DFT-r2SCAN predicts that BaCuGe2Mg [I-4m2, #119] has a bulk modulus of 59 GPa.
DFT-PBEsol predicts that N7Ti6Zr [I4/mmm, #139] has a bulk modulus of 287 GPa.
r2SCAN+rVV10 gives C18H16O4S2 [P-1, #2] a bulk modulus of 14 GPa.
r2SCAN+rVV10 predicts that HKMn2Te2 [P4/mmm, #123] has a bulk modulus of 32 GPa.
MACE-MPA-0 (machine-learned potential) predicts that PtNiCu3Al5 [P4mm] has a bulk modulus of 144 GPa.
DFT-r2SCAN predicts that Cr2S4V [Cm, #8] has a bulk modulus of 82 GPa.
DFT-r2SCAN gives ZrTi5N4 [C2/m] a bulk modulus of 212 GPa.
SevenNet-l3i5 (machine-learned potential) gives Ga2SnSrZn [Imm2, #44] a bulk modulus of 43 GPa.
DFT-r2SCAN gives ordered Hf0.75Zr0.25Co [R-3m, #166] a bulk modulus of 147 GPa.
PET-OMAD-S (machine-learned potential) predicts that MoP4TaW2 [P3m1, #156] has a bulk modulus of 224 GPa.
DFT-r2SCAN predicts that Sc6CoSb2 [P-62m] has a bulk modulus of 78 GPa.
DFT-r2SCAN gives MoRu [Cmmm, #65] a bulk modulus of 294 GPa.
DFT-r2SCAN predicts that As4Ba4Ge [P-43n, #218] has a bulk modulus of 39 GPa.
DFT-r2SCAN predicts that BRh3Sn [P4/mbm, #127] has a bulk modulus of 217 GPa.
DFT-r2SCAN gives C6Mn2N6Ru [P-31m, #162] a bulk modulus of 70 GPa.
DFT-r2SCAN predicts that ScMgRhPd [F-43m] has a bulk modulus of 127 GPa.
SevenNet-0 (machine-learned potential) gives Au5Cu5Sn2 [P2, #3] ((1+1) SL) a bulk modulus of 118 GPa.
DFT-r2SCAN predicts that Ag3STe [P-1, #2] has a bulk modulus of 30 GPa.
DFT-r2SCAN gives Pd5Sn [Cmme, #67] a bulk modulus of 174 GPa.
DFT-PBEsol predicts that K2HfWO6 [Fm-3m] has a bulk modulus of 188 GPa.
bond-order (force field) predicts that ordered Cd0.4Zn0.6Te [I-4m2, #119] has a bulk modulus of 46 GPa.
r2SCAN+rVV10 gives ordered Sn0.5Ge0.5Se0.5S0.5 [Pmc2_1, #26] a bulk modulus of 32 GPa.
DFT-PBEsol gives InN4Nb3 [Pm-3m, #221] a bulk modulus of 276 GPa.
DFT-r2SCAN predicts that IrLu2Ru [Fm-3m, #225] (fixed Sc2RuIr cell) has a bulk modulus of 237 GPa.